r2SCAN+rVV10 gives RuNb2MgSe6 (P2/m) (remark: the magnetic order is undecided) a maximum local magnetic moment of 0.11 μB and an energy change from FM to the most stable non-FM ordering of 1 meV per magnetic atom.

r2SCAN predicts that RuInBa2O6 (P-3m1) (remark: the magnetic order is undecided) has a maximum local magnetic moment of 1.59 μB, a volume magnetization μ0M of 0.00 T and an energy change from FM to the most stable non-FM ordering of -22 meV per magnetic atom.

HSE06 gives Y2Cr3S12 (P-1) a maximum local magnetic moment of 2.84 μB, a volume magnetization μ0M of 0.00 T and an energy change from FM to the most stable non-FM ordering of -9 meV per magnetic atom.

r2SCAN predicts that UCo2N2 (Pmmn) (remark: the magnetic order is undecided) has a maximum local magnetic moment of 2.02 μB, a volume magnetization μ0M of 0.55 T, an absolute value of the spin polarization at EF of 79 % and an energy change from FM to the most stable non-FM ordering of -9 meV per magnetic atom.

As measured, PdMn (CuAuI type, P4/mmm) has an ordered moment of 4.4 μB (for Mn, 298 K, neutron diffraction). r2SCAN predicts that L10 PdMn (P4/mmm) has a maximum local magnetic moment of 4.12 μB, a volume magnetization μ0M of 0.00 T, an absolute value of the spin polarization at EF of 0.00 % and an energy change from FM to the most stable non-FM ordering of -162 meV per magnetic atom.

r2SCAN gives TiCuIn (P63/mmc) a maximum local magnetic moment of 0.73 μB, a volume magnetization μ0M of 0.00 T, an absolute value of the spin polarization at EF of 0.00 % and an energy change from FM to the most stable non-FM ordering of -14 meV per magnetic atom.

r2SCAN predicts that MoIn30ZnO32 (P4mm) (remark: the magnetic order is undecided) has a maximum local magnetic moment of 1.01 μB, a volume magnetization μ0M of 0.02 T and an energy change from FM to the most stable non-FM ordering of 0.0 meV per magnetic atom.

r2SCAN predicts that Ag2SiO5 (P4/mmm) has a maximum local magnetic moment of 0.60 μB, a volume magnetization μ0M of 0.17 T, an absolute value of the spin polarization at EF of 16 % and an energy change from FM to the most stable non-FM ordering of 8 meV per magnetic atom.

r2SCAN+rVV10 predicts that VCu2Bi (P-3) has a maximum local magnetic moment of 1.44 μB, a volume magnetization μ0M of 0.00 T and an absolute value of the spin polarization at EF of 0.00 %.

r2SCAN+U gives Ti2VO5 (C2/c) a maximum local magnetic moment of 2.02 μB, a volume magnetization μ0M of 0.00 T and an energy change from FM to the most stable non-FM ordering of -4 meV per magnetic atom.

r2SCAN gives MnGeTe2 (R-3m) a maximum local magnetic moment of 4.42 μB, a volume magnetization μ0M of 0.00 T and an energy change from FM to the most stable non-FM ordering of -30 meV per magnetic atom.

Measurements on GaMn (L1_0, P4/mmm) find a saturation magnetisation of 0.78 T. r2SCAN predicts that L10 GaMn (P4/mmm) has a maximum local magnetic moment of 3.44 μB, a volume magnetization μ0M of 0.00 T, an absolute value of the spin polarization at EF of 0.00 % and an energy change from FM to the most stable non-FM ordering of -73 meV per magnetic atom.

r2SCAN+U predicts that V2CuNa2O8 (P21) (remark: the magnetic order is undecided) has a maximum local magnetic moment of 0.75 μB, a volume magnetization μ0M of 0.06 T and an energy change from FM to the most stable non-FM ordering of 0.0 meV per magnetic atom.

r2SCAN gives Ir3Fe13 (Pm-3m) a maximum local magnetic moment of 2.99 μB, a volume magnetization μ0M of 2.28 T, an absolute value of the spin polarization at EF of 28 % and an energy change from FM to the most stable non-FM ordering of 147 meV per magnetic atom.

r2SCAN+U+rVV10 gives VSn2O5 (P21/c) a maximum local magnetic moment of 1.43 μB and an energy change from FM to the most stable non-FM ordering of -24 meV per magnetic atom.

r2SCAN gives Cu5O4F (Pma2) a maximum local magnetic moment of 0.62 μB, a volume magnetization μ0M of 0.00 T, an absolute value of the spin polarization at EF of 0.00 % and an energy change from FM to the most stable non-FM ordering of -30 meV per magnetic atom.